{"compound": "Na3AlP2", "space_group": "Ibam", "system": "(110) surface, ending in half a plane of Na over Na, from the bulk band edges", "method": "r2SCAN meta-GGA", "CBM depth below vacuum [eV]": 0.6}
{"compound": "Ge2OF5", "space_group": "C2/m", "system": "p-type conduction", "method": "HSE06+SOC", "Seebeck coefficient at 600 K and a carrier concentration of 1e+18 cm⁻³ [uV/K]": 767, "Seebeck coefficient at 600 K and a carrier concentration of 1e+19 cm⁻³ [uV/K]": 568, "Seebeck coefficient at 600 K and a carrier concentration of 1e+20 cm⁻³ [uV/K]": 370, "Seebeck coefficient at 600 K and a carrier concentration of 1e+21 cm⁻³ [uV/K]": 169}